Calculated properties

Task: estimate the HSE06+D3(BJ) result for S2As2O9 (space group No. 14) (under 0.5 GPa pressure).
Answer: theoretical minimum direct energy gap 6.104 eV and harmonic average of the effective mass of holes over crystal directions 2.128 m_e

Q: What does r²SCAN give for Y4AgInO (space group No. 63)?
A: The first-neighbor distance r(Y–O) is 2.36 Å, the first-neighbor distance r(Y–Ag) is 2.83 Å and the first-neighbor distance r(Y–In) is 3.02 Å.

Q: What does r²SCAN+rVV10 give for KCePdSe3 (space group P21/m)?
A: The real dielectric function ε1(633 nm) is 6.5 and the imaginary part of the relative permittivity at 633 nm is 5.4.

Q: What does r²SCAN shifted to the HSE06 gap give for Ba2Cu2CmNbO8 (space group No. 123)?
A: The theoretical optical absorption onset relative to Eg is 0.05 eV, the lowest photon energy with direct absorption coefficient α_dir ≥ 10 μm⁻¹ is 2.46 eV, the direct optical absorption coefficient α at λ = 589 nm is 0.93 per μm and the ideal solar cell efficiency for a 0.5 μm thick absorber with direct absorption only is 19.9 %.

Task: estimate the r²SCAN+U result for Ra7Ca2Mn3V2O20 (space group R-3m).
Answer: bulk elastic modulus 91 GPa

Task: estimate the r²SCAN with spin–orbit coupling result for CsBa2Mn2F11 (space group No. 139).
Answer: μ_orb of Mn (spins ∥ c) -0.027 μ_B

Task: estimate the HSE06 result for ZrMoO4 (space group No. 141).
Answer: electron effective mass m* 0.91 m_e

Task: estimate the LDA result for Ta2MoPt (space group No. 225).
Answer: DOS within ~0.2 eV of EF 1.037 states/eV per atom and average electron speed at the Fermi level 3.887 10⁵ m/s

Q: What does r²SCAN give for AlTi3N2 (space group No. 194)?
A: The ΔEf is -1.51 eV per atom.

Task: estimate the r²SCAN+rVV10 result for LiNpICl4 (space group C2/m).
Answer: volume 30.0 Å³ per atom

Task: estimate the r²SCAN result for Y3NbO7 (space group No. 20).
Answer: total magnetic moment per atom 0.00 Bohr magnetons per atom

Task: estimate the optB88-vdW result for V3Al (space group No. 63).
Answer: volume 13.9 Å³ per atom

Q: What does PBEsol give for LiOsCl6 (space group No. 2)?
A: The total magnetic moment per atom is 0.00 Bohr magnetons per atom.

Q: What does r²SCAN give for Sr3Ni2 (space group No. 65)?
A: The Vzz at the Ni nucleus is 2.39 ×10²¹ V/m², the Ni quadrupolar asymmetry parameter ηQ is 0.74, the modulus of the nickel nuclear quadrupole coupling e²Qq/h is 9.36 MHz and the maximum nickel nuclear quadrupole resonance (NQR) frequency is 5.09 MHz.

Q: What does r²SCAN give for Ti3P-type Nb3Si (300 K)?
A: The frequency at 50% cumulative lattice thermal conductivity for 100 nm grains is 88 cm⁻¹ and the frequency at 90% cumulative lattice thermal conductivity for 100 nm grains is 153 cm⁻¹.

Q: What does r²SCAN give for sodium aluminate (space group No. 33)?
A: The total magnetic moment per atom is 0.00 Bohr magnetons per atom.

Q: What does r²SCAN give for Ti2IrPd (space group P4/mmm)?
A: The (ρλ)_max (worst transport axis) is 33.6 ×10⁻¹⁶ Ω m².

Q: What does r²SCAN give for RhPt6Cu2 (space group No. 136)?
A: The reflectivity at 450 nm is 69 %, the reflectivity at 550 nm is 73 %, the reflectivity at 633 nm is 75 % and the reflectivity at 650 nm is 75 %.

Task: estimate the HSE06 result for ScWN3 (space group No. 161).
Answer: theoretical smallest valence-to-conduction band separation at the same k-point 2.52 eV, theoretical band gap including spin-orbit coupling 2.34 eV and theoretical minimum vertical band gap in the presence of SOC 2.38 eV

Q: What does r²SCAN give for BaYAgSeS2 (space group No. 63)?
A: The r2SCAN band gap without spin-orbit coupling is 1.84 eV.

Q: What does r²SCAN+rVV10 give for P-4m2 CdZnTe2(001) [zincblende (100)] on F-43m CdSe(100), fit 3?
A: The reversible work per unit area to separate the interface into two free surfaces is 1.67 J m-2, the shortest interfacial contact distance is 2.48 Å and the interface dipole is -0.22 eV.

Q: What does r²SCAN+rVV10 with HSE06 band edges give for interstitial Sb in CsSbH2Cl8 (space group P-1) (remark: further charges may be stable)?
A: The zero-phonon line for hole capture in charge state 0 is 1.97 eV, the relaxation energy E_rel (hole capture, initial charge 0) is 0.70 eV, the mean energy of the phonons coupled to hole capture by a centre of charge 0 is 29 meV, the HR factor S, lower limit (h⁺ capture, charge state 0) is 23.8, the classical barrier for nonradiative hole capture in charge state 0 is 0.57 eV and the PL peak position for radiative hole capture by the 0 charge state is 1.27 eV.

Q: What does r²SCAN give for K3Sn(HF2)F6 (space group No. 15)?
A: The E above hull is 0.0 meV/atom, the cohesive energy of the solid is 3.99 eV per atom, the mass density is 3.09 g cm⁻³ and the formation energy with SOC is -2.821 eV per atom.

Q: What does PBEsol+DMFT at 600 K with a fixed double counting give for Sc6Fe16Si7 (space group No. 139) (double counting: fixed, bands: pbesol, kelvin: 600)?
A: The magnetic-ion share of the DMFT DOS at the gap edge where that share is smaller (0 if gapless or if a wide band sets the gap) is 0.00 %.

Task: estimate the PBEsol result for Ga substituting for In in RaIn2P2 (space group P63/mmc) (1 in 12) (remark: doubtful).
Answer: substitution energy E_sub 0.05 eV

Q: What does r²SCAN+rVV10 give for KSrP (space group No. 62)?
A: The density of states effective mass for electrons is 0.26 m_e, the electron effective density of states (Nc) at 300 K is 3.4e+18 cm^-3, the ΔE to next CB is 0.28 eV, the hole effective mass is 5.9 m_e, the valence-band density-of-states effective mass is 8.8 m_e and the valence band effective density of states Nv at 300 K is 6.5e+20 cm^-3.

Q: What does r²SCAN give for CsSbTeO6 (space group Imma)?
A: The bulk elastic modulus is 131 GPa.

Task: estimate the r²SCAN result for CsZn4(BO3)3 (space group P2/c).
Answer: density of states effective mass for electrons 0.46 m_e, electron effective density of states (Nc) at 300 K 7.9e+18 cm^-3, ΔE to next CB 0.85 eV, hole effective mass 4.3 m_e, valence-band density-of-states effective mass 7.0 m_e and valence band effective density of states Nv at 300 K 4.7e+20 cm^-3

Q: What does rMS-RPBEl give for CaCdSn (space group No. 186)?
A: The volume is 27.0 Å³ per atom.

Q: What does r²SCAN give for La3Pt2Si2N3 (space group No. 139)?
A: The unscreened Drude plasma energy is 3.39 eV, the minimum unscreened ħω_p over polarizations is 2.97 eV, the lowest-energy plasmon is 12.30 eV, the solar absorptance of an opaque sample is 63 %, the VLT (10 nm film) is 50 % and the width of the hyperbolic frequency range is 0.00 eV.

Task: estimate the r²SCAN shifted to the HSE06 gap result for Li2NdGdF8 (space group No. 82) (remark: 4f levels left out).
Answer: lowest photon energy with direct absorption coefficient α_dir ≥ 1 μm⁻¹ 9.97 eV, theoretical optical absorption onset relative to Eg 0.01 eV, lowest photon energy with direct absorption coefficient α_dir ≥ 10 μm⁻¹ 11.50 eV, direct optical absorption coefficient α at λ = 589 nm 0.00 per μm and ideal solar cell efficiency for a 0.5 μm thick absorber with direct absorption only 0.0 %

Q: What does r²SCAN give for NiCuGa4 (space group No. 140)?
A: The Ni 3d partial density of states at the Fermi level per eV per Ni atom is 0.45, the Cu 3d partial density of states at the Fermi level per eV per Cu atom is 0.14, the Ga 4s partial density of states at the Fermi level per eV per Ga atom is 0.090 and the Ga 4p partial density of states at the Fermi level per eV per Ga atom is 0.37.